Sr5BiAs2 (I4/mcm); r²SCAN+rVV10; Bader volume averaged over Sr sites 22.8 Å^3; Bader volume averaged over Bi sites 64.0 Å^3; Bader volume averaged over As sites 42.1 Å^3
La3Au4Zn2 (Amm2); r2SCAN; Bader volume averaged over La sites 21.9 Å^3; Bader volume averaged over Au sites 27.0 Å^3; Bader volume averaged over Zn sites 18.3 Å^3
CsIBr4 (C2/c); r²SCAN+rVV10; Bader volume averaged over Cs sites 38.4 Å^3; Bader volume averaged over I sites 31.4 Å^3; Bader volume averaged over Br sites 38.5 Å^3
LiBa2AlS4 (P21/m); r²SCAN+rVV10; Bader volume averaged over Li sites 3.6 Å^3; Bader volume averaged over Ba sites 26.4 Å^3; Bader volume averaged over Al sites 5.1 Å^3; Bader volume averaged over S sites 33.8 Å^3
NbMo4Cr (P4/mmm); r2SCAN; Bader volume averaged over Nb sites 14.5 Å^3; Bader volume averaged over Mo sites 16.5 Å^3; Bader volume averaged over Cr sites 12.2 Å^3
Y3IrS2 (I4/mmm); r2SCAN; Bader volume averaged over Y sites 15.1 Å^3; Bader volume averaged over Ir sites 33.2 Å^3; Bader volume averaged over S sites 27.8 Å^3
La11In6Si4 (I4/mmm); r2SCAN; Bader volume averaged over La sites 25.7 Å^3; Bader volume averaged over In sites 35.0 Å^3; Bader volume averaged over Si sites 34.6 Å^3
FrK2At3 (P-3m1); r²SCAN+rVV10; Bader volume averaged over Fr sites 47.7 Å^3; Bader volume averaged over K sites 23.8 Å^3; Bader volume averaged over At sites 69.6 Å^3
CmAsO4 (I41/a); r2SCAN; average QTAIM atomic volume of Cm 16.4 Å^3; Bader volume averaged over As sites 7.0 Å^3; Bader volume averaged over O sites 13.0 Å^3
La3Zn2Si3 (Cmcm); r2SCAN; Bader volume averaged over La sites 24.1 Å^3; Bader volume averaged over Zn sites 19.1 Å^3; Bader volume averaged over Si sites 25.5 Å^3
La6ZnAl3 (P2_1/m); r2SCAN; Bader volume averaged over La sites 27.4 Å^3; Bader volume averaged over Zn sites 29.6 Å^3; Bader volume averaged over Al sites 31.2 Å^3
Sb2Te2Se (Pnma); r²SCAN+rVV10; Bader volume averaged over Sb sites 26.9 Å^3; Bader volume averaged over Te sites 41.2 Å^3; Bader volume averaged over Se sites 34.8 Å^3
La8AgGa2 (C2/m); r2SCAN; Bader volume averaged over La sites 30.5 Å^3; Bader volume averaged over Ag sites 34.0 Å^3; Bader volume averaged over Ga sites 33.7 Å^3
NbO(PO4) (Pnma); r2SCAN; Bader volume averaged over Nb sites 9.1 Å^3; Bader volume averaged over P sites 2.7 Å^3; Bader volume averaged over O sites 15.9 Å^3
C9H5ClCrO3 (P212121); r²SCAN+rVV10; Bader volume averaged over Cr sites 8.9 Å^3; Bader volume averaged over H sites 5.9 Å^3; Bader volume averaged over C sites 10.2 Å^3; Bader volume averaged over O sites 19.4 Å^3; Bader volume averaged over Cl sites 31.0 Å^3
Au3Sn2Ge (Cmc2_1); r2SCAN; Bader volume averaged over Au sites 24.1 Å^3; Bader volume averaged over Sn sites 22.3 Å^3; Bader volume averaged over Ge sites 17.5 Å^3
YMgPd4Zn2 (R-3m); r2SCAN; Bader volume averaged over Y sites 14.1 Å^3; Bader volume averaged over Mg sites 5.3 Å^3; Bader volume averaged over Pd sites 21.0 Å^3; Bader volume averaged over Zn sites 13.7 Å^3
CsRbSnS3 (C2/m); r²SCAN+rVV10; Bader volume averaged over Cs sites 40.0 Å^3; Bader volume averaged over Rb sites 28.9 Å^3; Bader volume averaged over Sn sites 18.9 Å^3; Bader volume averaged over S sites 38.1 Å^3
RbMnNpBr6 (P-31c); r²SCAN+U; Bader volume averaged over Rb sites 30.5 Å^3; Bader volume averaged over Mn sites 12.5 Å^3; Bader volume averaged over Np sites 22.6 Å^3; Bader volume averaged over Br sites 42.2 Å^3
Rb4AgZn3F12 (Im-3m); r2SCAN; Bader volume averaged over Rb sites 22.4 Å^3; Bader volume averaged over Ag sites 14.5 Å^3; Bader volume averaged over Zn sites 8.5 Å^3; Bader volume averaged over F sites 13.5 Å^3
Nb2Mn3Ni (R-3m); r2SCAN; Bader volume averaged over Nb sites 15.9 Å^3; Bader volume averaged over Mn sites 13.1 Å^3; Bader volume averaged over Ni sites 14.3 Å^3
Sc3Pd4 (R-3); r2SCAN; Bader volume averaged over Sc sites 10.6 Å^3; Bader volume averaged over Pd sites 22.5 Å^3
Sc3NbPd12 (P4/mmm); r2SCAN; Bader volume averaged over Sc sites 9.9 Å^3; Bader volume averaged over Nb sites 12.7 Å^3; Bader volume averaged over Pd sites 17.2 Å^3
Pd8AuSe2 (Cm); r2SCAN; Bader volume averaged over Pd sites 15.8 Å^3; Bader volume averaged over Au sites 19.2 Å^3; Bader volume averaged over Se sites 15.6 Å^3
CrWF6 (R-3); r²SCAN+U; Bader volume averaged over Cr sites 7.5 Å^3; Bader volume averaged over W sites 13.7 Å^3; Bader volume averaged over F sites 13.7 Å^3
CrFe4Ir (F-43m); r2SCAN; Bader volume averaged over Cr sites 11.1 Å^3; Bader volume averaged over Fe sites 11.1 Å^3; Bader volume averaged over Ir sites 20.2 Å^3
LaZrO2N (Pnma); r2SCAN; Bader volume averaged over La sites 18.7 Å^3; Bader volume averaged over Zr sites 10.2 Å^3; Bader volume averaged over O sites 13.2 Å^3; Bader volume averaged over N sites 15.2 Å^3
EuAl2Te4 (P4/nbm); r²SCAN+rVV10; Bader volume averaged over Eu sites 23.2 Å^3; Bader volume averaged over Al sites 8.0 Å^3; Bader volume averaged over Te sites 45.8 Å^3
RbMnSbCl6 (P312); r²SCAN+U+rVV10; Bader volume averaged over Rb sites 29.0 Å^3; Bader volume averaged over Mn sites 11.4 Å^3; Bader volume averaged over Sb sites 18.7 Å^3; Bader volume averaged over Cl sites 33.9 Å^3
h-W2N3; r²SCAN+rVV10; Bader volume averaged over W sites 10.7 Å^3; Bader volume averaged over N sites 11.4 Å^3
BaAu5Si2 (Pnma); r2SCAN; Bader volume averaged over Ba sites 25.1 Å^3; Bader volume averaged over Au sites 23.4 Å^3; Bader volume averaged over Si sites 12.8 Å^3
GaPBr (R-3m); r²SCAN+rVV10; Bader volume averaged over Ga sites 14.2 Å^3; Bader volume averaged over P sites 23.7 Å^3; Bader volume averaged over Br sites 36.5 Å^3